Simulation summary

Q: What does HISS give for InCu₂Zr (space group Pmmm)?
A: The conventional cell volume (4 atoms) is 67.65 Å³.

Task: estimate the r²SCAN result for Ni₃La₂ (space group Cmce).
Answer: conventional cell volume (20 atoms) 379.0 Å³ and volume per atom 18.95 Å³

Q: What does GGA-PBE give for Pd₃Mn₃AsP₂ (space group P6̄2m)?
A: The unit cell volume is 134.8 Å³, the number of formula units Z is 1 and the volume per atom is 14.98 Å³.

Q: What does r²SCAN give for AlKTe₂ (space group I4/mcm)?
A: The unit cell volume is 524.2 Å³ and the number of atoms in the cell is 16.